Compound & Symmetry & Theory & Result \\
\hline
SrFe12O19 & P63/mmc & B3LYP & Fe spin moment 3.94 Bohr magnetons; O spin moment 0.42 Bohr magnetons \\
Cd1 Sb4 Sm2(1 1 0) slab & P$\bar{4}$m2 & r2SCAN meta-GGA & vacuum work function 4.52 eV \\